DFT results

[HSE] CuLi4Br5 (space group R3m, No. 160), +2% uniaxial deformation along [11-20], cell otherwise fixed: mean distance to the closest neighbouring atom = 2.529 Å, minimum distance from Cu to its nearest neighbors = 2.496 Å, longest center-to-vertex distance in the Cu coordination polyhedron = 2.521 Å
[r²SCAN] Mo5Ta (space group Cmmm, No. 65): mean atomic volume = 16.0 Å^3/atom
[r²SCAN+U+rVV10] PbCo2Cl6 (space group C2/m): formation energy per atom = -1.05 eV atom⁻¹
[PET-OMat-S (machine-learned potential)] Al2FeMn (space group I-4m2, No. 119), point defect Ga_Al (site 2 of 2), site fraction 1/18: energy of substitution = 0.28 eV